Within r2SCAN+rVV10, Sr$_6$RhIr (space group C2/m) is found to have a N(E$_F$) of 0.61 per eV per atom.

I4/mmm Sr2ZnN2(001) on Amm2 SrNb6O16(010) was studied in r2SCAN+rVV10 with HSE06 band edges, where its valence band step from SrNb$_6$O$_{16}$ to Sr$_2$ZnN$_2$ equals 2.40 eV and its conduction band step from SrNb$_6$O$_{16}$ to Sr$_2$ZnN$_2$ equals 0.88 eV.

A V$_\text{N}^{0}$ center in Hf$_3$ZrN$_2$ (space group C2/m) was studied in r2SCAN meta-GGA, where its ΔM$_{tot}$ per vacancy equals 0.00 Bohr magnetons.

Within r2SCAN+rVV10, Y$_4$HgTe$_3$ (space group Cmmm) is found to have a mass per unit volume of 6.74 g cm⁻³, a signed distance to the hull of all other phases (positive above) of -10 meV atom⁻¹, a cohesive energy (E$_{coh}$) of 4.55 eV/atom and a density of states at the Fermi level of 0.30 per eV per atom.

Within HSE06 with spin–orbit coupling, CuGaTeSe (space group I212121) is found to have an undoped conductivity σ divided by scattering time τ at 600 K of 6.8e-05 ×10¹⁸ per Ω m s and an undoped conductivity σ divided by scattering time τ at 900 K of 0.0045 ×10¹⁸ per Ω m s.

Within r2SCAN meta-GGA, a (112)-oriented lanthanum disilicide surface (space group P4$_2$/mmc) is found to have a specific surface energy of 0.72 J/m².

Ga$_2$PN (space group P4/mmm) (+2.4% (001) biaxial strain) was studied in r2SCAN meta-GGA, where its relative change in the (001) interplanar spacing equals -1.413 %.

LaAl (space group Cmcm) was studied in r2SCAN meta-GGA, where its small-sphere absorption in water over the 400–700 nm range equals 14 μm²/μm³ and its small-sphere absorption in water over the 700–1350 nm range equals 4.0 μm²/μm³.

Within r2SCAN meta-GGA, Rh$_5$Zn$_6$Ga (space group Immm) is found to have a mean Bader basin volume V$_{Bader}$ of Rh of 16.7 Å^3, a mean Bader basin volume V$_{Bader}$ of Zn of 10.9 Å^3 and a mean Bader basin volume V$_{Bader}$ of Ga of 13.6 Å^3.

Mobile electrons in AgC$_5$O$_3$NH$_4$S (space group C2) was studied in r2SCAN with spin–orbit coupling, where its 600 K Seebeck coefficient when doped to 1e+18 carriers per cubic centimeter equals -776 uV/K, its 600 K Seebeck coefficient when doped to 1e+19 carriers per cubic centimeter equals -578 uV/K, its 600 K Seebeck coefficient when doped to 1e+20 carriers per cubic centimeter equals -380 uV/K and its 600 K Seebeck coefficient when doped to 1e+21 carriers per cubic centimeter equals -180 uV/K.

C$_{10}$H$_{18}$MgN$_{12}$O$_6$ (space group P$\bar{1}$) was studied in r2SCAN+rVV10, where its electron effective mass m$_n$* (density of states) equals 7.3 m_0, its effective conduction band density of states (300 K) equals 5e+20 cm⁻³, its E$_{CB2}$ − E$_{CB1}$ equals 0.04 eV, its effective mass of holes equals 7.4 m_0, its hole DOS effective mass equals 6.2 m_0 and its hole effective density of states (Nv) at 300 K equals 3.9e+20 cm⁻³.

Within r2SCAN+U shifted to the HSE06 gap, Ca$_3$FeRhO$_6$ (space group R$\bar{3}$c) is found to have a refractive index in the long-wavelength limit of 2.17, a high-frequency dielectric constant ε$_∞$ of 4.69, a refractive index n (λ = 589 nm) of 2.26, a birefringence in the long-wavelength limit of 0.255, an optical anisotropy Δn (589 nm) of 0.353 and an Abbe number V$_d$ of 13.

Within r2SCAN meta-GGA, FeNi2Pt9 (space group P4/mmm) is found to have an E$_f$ of -0.16 eV/atom.

Within r2SCAN+rVV10, La$_3$SnTe$_2$ (space group C2/c) is found to have a magnetic moment of 0.00 μB per atom.

Within r2SCAN meta-GGA, the 121Sb Mössbauer spectrum of YAg2SbSe4 (space group P2/m) is found to have an antimony isomer shift referenced to InSb of -7.63 mm/s, a quadrupole coupling eQV_zz at the Sb site of 0.75 mm/s, an EFG tensor eigenvalue V$_{zz}$ for Sb of -1.71 ×10²¹ V/m² and an asymmetry parameter η of the Sb EFG tensor of 0.68.

CsCrP2Se2S5 (space group C2) was studied in r2SCAN+rVV10, where its maximum local spin magnetic moment μ$_{spin}$ within a sphere equals 2.74 Bohr magnetons.

Within HSE06 hybrid DFT, YHf$_2$Al$_6$ (space group P6/mmm) is found to have an E$_f$ of -0.43 eV/atom.

Ca$_2$AuSi$_2$ (space group C2/m) was studied in r2SCAN meta-GGA, where its modulus of rigidity equals 34.1 GPa, its modulus of elasticity equals 81.4 GPa, its Poisson ratio equals 0.20, its mass per unit volume equals 4.96 g cm⁻³, its bulk modulus B equals 30.1 GPa and its universal anisotropy index A^U equals 3.5.

YVO$_4$(100) (zircon structure) with a Pd(001) overlayer was studied in r2SCAN+rVV10, where its equilibrium interfacial distance d$_0$ equals 1.89 Å.

CaMgAsCl (space group R$\bar{3}$m) was studied in r2SCAN+rVV10, where its closest Mg–As contact distance equals 2.62 Å and its closest Ca–Cl contact distance equals 2.77 Å.

Within HSE06 hybrid DFT, Br₂Cs₂I₂Pd (space group Pmm2, #25) is found to have a theoretical E$_{gap}$ of 2.10 eV.

Cu5Al2 (space group Cccm) was studied in r2SCAN meta-GGA, where its ħω_p (intraband, unscreened) equals 7.83 eV, its smallest principal value of unscreened ħω_p equals 7.20 eV, its lowest plasmon energy ħω_pl equals 15.45 eV, its Q$_{LSP}$ (−ε′/ε″) at 633 nm equals 1.6, its absorptance averaged over the solar spectrum in the opaque limit equals 20 % and its VLT (10 nm film) equals 42 %.

cubic perovskite potassium manganese fluoride was studied in r2SCAN+U, where its E$_f$ equals -3.04 eV/atom.

Ruddlesden-Popper Sr$_2$FeO$_4$ (double counting: following, bands: pbesol, kelvin: 600) was studied in PBEsol+DMFT at 600 K, where its magnetic-ion character at the poorer band edge in DMFT, set to 0 if gapless or if a wide band determines the gap equals 0.00 %.